CaPb2NSb in P4/mmm | SCAN | unit cell volume (Z = 1) 121.4 Å³
Ba2GeO4 (dibarium germanate) in P21/c | DFT-PBEsol | unit cell volume (Z = 4) 467.2 Å³
Al2GaIr4NaGe in P4/nmm | r2SCAN+rVV10 | unit cell volume 278.1 Å³ | number of atoms in the cell 18
Ag3PS4 in Pmn21 | DFT-r2SCAN | unit cell volume (16 atoms) 340.9 Å³ | volume per atom 21.30 Å³
Ba3BiBO3 in P-421m | r2SCAN+rVV10 | unit cell volume 392.8 Å³ | number of formula units Z 2 | volume per atom 24.55 Å³
PuRb2Cl6 in Fm-3m | HSEsol | unit cell volume 1100 Å³ | number of formula units Z 4 | volume per atom 30.55 Å³
hausmannite (manganomanganic oxide) | r2SCAN+U | unit cell volume 316.7 Å³ | number of atoms in the cell 28 | volume per atom 11.31 Å³
Zn5S4Se in Cm | PET-OMat-S (machine-learned potential) | unit cell volume 416.9 Å³ | number of formula units Z 2
Al2H2FBr3 in P3m1 | rev-vdW-DF2 | unit cell volume (8 atoms) 124.9 Å³
Na2SnCl5F in Cm | r2SCAN+D3(BJ)-ATM | unit cell volume 414.2 Å³ | number of formula units Z 2
TiTe3 in P21/m | r2SCAN+D4 | unit cell volume (Z = 2) 220.2 Å³ | volume per atom 27.52 Å³
SrSi2 in P4332 | DFT-r2SCAN | unit cell volume 279.7 Å³ | number of formula units Z 4
Sc2AlN3 in P-3m1 | DFT (LDA) | unit cell volume (Z = 1) 60.04 Å³
RuLa2 in Pnma | DFT-r2SCAN | unit cell volume 334.8 Å³ | number of atoms in the cell 12 | volume per atom 27.90 Å³
KCrS2 (potassium chromium disulfide) in P-3m1 | MACE-MPA-0 (machine-learned potential) | unit cell volume (Z = 1) 83.39 Å³
Li3VGa2As3 in C2/c | DFT-PBE | unit cell volume 682.6 Å³ | number of atoms in the cell 36
CuBi in P63/mmc | WC | unit cell volume (Z = 2) 85.30 Å³ | volume per atom 21.32 Å³
Pd3VSe4 in P-43m | DFT-r2SCAN | unit cell volume (8 atoms) 199.0 Å³
PdBa2H4 in I4/mmm | r2SCAN0+SOC | unit cell volume 250.0 Å³ | number of atoms in the cell 14
NdGeSi in Imma | DFT-r2SCAN | unit cell volume (Z = 4) 262.2 Å³
Zn2Ge2P3Bi in C2 | DFT-PBEsol | unit cell volume (16 atoms) 352.8 Å³
CrCaC in P4/nmm | r2SCAN+rVV10 | unit cell volume (6 atoms) 96.90 Å³
fluorite-type magnesium difluoride in Fm-3m | PET-MAD-S 1.6+D3(BJ) (machine-learned potential) | unit cell volume 117.6 Å³ | number of formula units Z 4
Al8MoTaTi2 in Pm | DFT-PBEsol | unit cell volume 185.5 Å³ | number of formula units Z 1
SnAgAu2 in P-6m2 | AM05 | unit cell volume (4 atoms) 84.80 Å³
Bi3AlGa3As in Pm | DFT-r2SCAN | unit cell volume (8 atoms) 237.1 Å³
Ta2Nb2CN in P3m1 | PET-MAD-S 1.6 (machine-learned potential) | unit cell volume (Z = 1) 82.61 Å³ | volume per atom 13.77 Å³
FeRuN4 in P21212 | DFT-r2SCAN | unit cell volume 99.52 Å³ | number of atoms in the cell 12
BaSr2FeO5 in Immm | DFT-r2SCAN | unit cell volume 266.0 Å³ | number of atoms in the cell 18
α-manganese monoarsenide in P63/mmc | PBE+D3 | unit cell volume (Z = 2) 59.92 Å³
In15GeTe8S16 in Cm | HSEsol | unit cell volume (Z = 4) 4954 Å³
Ga2Pd3Y in P6/mmm | DFT-r2SCAN | unit cell volume 104.9 Å³ | number of atoms in the cell 6